Computed values

compound  space group  theory  valence-band separation Ev1 − Ev2 within the VBM spin channel [eV]  separation of the valence-band edges of the two spin channels [eV]
tetragonal SrEuGe₂N₄  I4̄  r²SCAN  0.00  2.44